Compound & Symmetry & Method & Result \\
\hline
UZnKN3 & No. 11 & r2SCAN shifted to the HSE06 gap & refractive index at 589 nm for light polarized at 27° to a 2.11; refractive index at 589 nm for light polarized along b 2.82; refractive index n for 589 nm light polarised at 46° to the c axis 2.82 \\
Ge2Ta2O12S & No. 9 & r2SCAN shifted to the HSE06 gap & principal refractive index at 589 nm (axis close to the bc-plane normal) 1.73; refractive index at 589 nm for light polarized along b 1.76; refractive index n for 589 nm light polarised at 10° to the c axis 1.76 \\
RuLiCs2Cl6 & No. 164 & r2SCAN+rVV10 shifted to the HSE06 gap & n(E ⊥ c) at 589 nm 1.92; RI at 589 nm (along c) 1.88 \\
VAg3SeS3 & No. 160 & r2SCAN+rVV10 shifted to the HSE06 gap & n(E ⊥ c) at 589 nm 3.04; RI at 589 nm (along c) 3.09 \\
CeH2P2O6 & No. 164 & r2SCAN+rVV10 shifted to the HSE06 gap & n(E ⊥ c) at 589 nm 1.89; RI at 589 nm (along c) 1.75 \\
RbGaGeSe3 & Cmcm & r2SCAN+rVV10 shifted to the HSE06 gap & real part of the refractive index for E ∥ a at 589 nm 3.15; refractive index at 589 nm for light polarized along b 2.78; RI at 589 nm (along c) 2.84 \\
TlRb2SbF6 & No. 146 & r2SCAN shifted to the HSE06 gap & n(E ⊥ c) at 589 nm 1.67; RI at 589 nm (along c) 1.64 \\
GaC4N2H4Cl3 & No. 15 & r2SCAN+rVV10 shifted to the HSE06 gap & refractive index at 589 nm for light polarized at 33° to a 1.74; refractive index at 589 nm for light polarized along b 1.82; refractive index n for 589 nm light polarised at 44° to the c axis 1.83 \\
CrVO2Br2 & Pmm2 & r2SCAN+U+rVV10 shifted to the HSE06 gap & real part of the refractive index for E ∥ a at 589 nm 2.29; refractive index at 589 nm for light polarized along b 2.12; RI at 589 nm (along c) 2.19 \\
CuLuPbS3 & No. 63 & r2SCAN shifted to the HSE06 gap & real part of the refractive index for E ∥ a at 589 nm 3.21; refractive index at 589 nm for light polarized along b 3.11; RI at 589 nm (along c) 3.09 \\
HgH2F5 & P1 & r2SCAN+rVV10 shifted to the HSE06 gap & real part of the refractive index for E ∥ a at 589 nm 1.56; refractive index n for 589 nm light polarised at 40° to the c axis 1.90; refractive index at 589 nm in a direction 35° from the b axis 2.12 \\
V3MgO7 & No. 62 & r2SCAN+U shifted to the HSE06 gap & real part of the refractive index for E ∥ a at 589 nm 2.15; refractive index at 589 nm for light polarized along b 1.99; RI at 589 nm (along c) 1.93 \\